We ran DFT (r2SCAN) on Eu3O7U (P-1, #2) and found that its energy of formation is -3.40 eV/atom. We ran DFT (r2SCAN) on B2Co4ILa3Si2 (I-4m2, #119) and found that its energy of formation is -0.64 eV/atom. When Bi15Co13Zr15 (I-4m2, #119) is calculated with DFT (r2SCAN), the energy of formation is -0.40 eV/atom. When Au2MgO4 (P2_1/c, #14) is calculated with DFT (r2SCAN), the energy of formation is -0.85 eV/atom. When BaCa2I6 (R-3m, #166) is calculated with DFT (r2SCAN) (remark: doubtful: it includes the strain energy of another functional's geometry), the energy of formation is -2.05 eV/atom. When La2MgP2 (P4/mbm, #127) is calculated with DFT (r2SCAN), the energy of formation is -1.33 eV/atom. When tetraberyllium boride (I4/m, #87) is calculated with DFT (r2SCAN), the energy of formation is 0.32 eV/atom. In the lab, Be4B (P4/nmm) shows a formation enthalpy of -18.8 kcal/mol (298 K). When Cl6CsInPb (P312, #149) is calculated with MACE-MPA-0 (machine-learned potential), the energy of formation is -1.50 eV/atom. When BaIn3Bi (I4mm) is calculated with r2SCAN+rVV10, the energy of formation is -0.43 eV/atom. We ran BLYP on Ti3N (R-3c) and found that its energy of formation is -0.92 eV/atom. When AsC3Y5 (Pbam, #55) is calculated with DFT (r2SCAN), the energy of formation is -0.73 eV/atom. We ran DFT (r2SCAN) on indium(I) bromide (Cmcm, #63) and found that its energy of formation is -0.77 eV/atom. In experiments on InBr (Cmcm), the formation enthalpy is -175.3 kJ/mol (298.15 K). We ran PET-OMat-S+D3(BJ) (machine-learned potential) on ScGaS3 (P21/m) and found that its energy of formation is -1.37 eV/atom. We ran r2SCAN+rVV10 on Ag2Ba2KLiPo3Te3 (Pmmn, #59) (no spin) and found that its energy of formation is -1.06 eV/atom. When GaMn2Ta (P4/mmm, #123) is calculated with DFT (PBEsol), the energy of formation is -0.21 eV/atom. When AgCsMnTe2 (Cmme, #67) is calculated with r2SCAN+rVV10, the energy of formation is -0.73 eV/atom. We ran DFT (r2SCAN) on Al3Mn2 (I4/mmm, #139) and found that its energy of formation is -0.26 eV/atom. Experimentally, Al3Mn2 (phase not stated) has a formation enthalpy of -15.3 kcal/mol (298 K). We ran MACE-MPA-0 (machine-learned potential) on Li2Nb2Se3Te (P3m1) and found that its energy of formation is -0.95 eV/atom. When Bi8F6Ti (P42_12, #90) is calculated with DFT (r2SCAN), the energy of formation is -1.62 eV/atom. When Al2CaP2 (R-3m, #166) is calculated with PET-OMAD-S (machine-learned potential), the energy of formation is -0.75 eV/atom. We ran DFT (PBEsol) on BMn6Si2 (P-62m, #189) and found that its energy of formation is -0.33 eV/atom. When BClN2Zr (I-4m2, #119) is calculated with DFT (r2SCAN), the energy of formation is -1.39 eV/atom. We ran r2SCAN+rVV10 on TlAgPb2Te2 (P3m1) and found that its energy of formation is -0.01 eV/atom. When Au6TiY (Pmm2, #25) is calculated with DFT (r2SCAN), the energy of formation is -0.54 eV/atom.